When Zr₃TiO₈ (zirconium titanium oxide) [P1, triclinic] is calculated with r2SCAN, the cell volume is 137.4 Å³ and the number of formula units Z is 1.
We ran r2SCAN on intermetallic CoMn [Pm3̄m, cubic] and found that its cell volume is 22.92 Å³, its number of atoms in the cell is 2 and its volume per atom is 11.46 Å³.
We ran PBEsol on HgCd₃SSeTe₂ [Cm, monoclinic] and found that its cell volume is 483.4 Å³ and its number of atoms in the cell is 16.
When CaRu₂Ge₂ (calcium ruthenium germanide) [I4/mmm, tetragonal] is calculated with r2SCAN, the cell volume (Z = 2) is 180.7 Å³.
When SrCaW₂O₈ (strontium calcium tungsten oxide) [C2/m, monoclinic] is calculated with PBE0, the cell volume is 434.9 Å³ and the number of atoms in the cell is 24.
We ran r2SCAN on Hf8Ni2Al9 [P-6m2] and found that its cell volume (Z = 1) is 326.4 Å³ and its volume per atom is 17.18 Å³.
We ran vdW-DF-cx on RbCdSb (rubidium cadmium antimonide) [P4/nmm, tetragonal] and found that its cell volume is 202.2 Å³ and its number of atoms in the cell is 6.
When Au₂Ca₂BiSb (gold calcium bismuth antimonide) [P4̄m2, tetragonal] is calculated with r²SCAN+D3(BJ)-ATM, the cell volume (Z = 1) is 157.3 Å³ and the volume per atom is 26.21 Å³.
When BiTa₃KCs₃O₁₂ [R3̄m, rhombohedral] is calculated with PBEsol, the cell volume (hexagonal axes) is 836.8 Å³ and the number of atoms in the cell is 60.
We ran r2SCAN on antifluorite K₂S and found that its cell volume (12 atoms) is 406.7 Å³.
We ran r2SCAN on 4H-SiC and found that its cell volume (8 atoms) is 82.64 Å³ and its volume per atom is 10.33 Å³.
When Be [P6₃/mmc, hexagonal] is calculated with PET-OMAD-S (machine-learned potential), the cell volume is 15.64 Å³ and the number of atoms in the cell is 2.
We ran PBEsol on Cr₃AgN (chromium silver nitride) [P4̄m2, tetragonal] and found that its cell volume is 59.04 Å³, its number of formula units Z is 1 and its volume per atom is 11.81 Å³.
When PbGe(BO3)2 [R-3] is calculated with r2SCAN, the cell volume (hexagonal axes) is 330.9 Å³ and the number of formula units Z is 3.
We ran SevenNet-0 (machine-learned potential) on MnFe₂GeN [I4/mcm, tetragonal] and found that its cell volume (20 atoms) is 219.0 Å³.
When RhO₂ (rhodium oxide) [P4₂/mnm, tetragonal] is calculated with BLYP, the cell volume is 66.34 Å³ and the number of formula units Z is 2.